When two-layer HfZrSe4 is calculated with r²SCAN+rVV10, the perpendicular interlayer spring constant per unit area (k⊥) is 58.8 GPa/nm, the tangential interface stiffness (Kt) is 17.2 GPa/nm and the vertical separation Δz from the lower layer's top atom to the upper layer's bottom atom is 3.079 Å.